First-principles data

At the HSE06 level, InGa4P4Sb (Cm) shows an average nearest-neighbor distance around In (CN = 4) of 2.545 Å and an average nearest-neighbor distance around Ga (CN = 4) of 2.444 Å.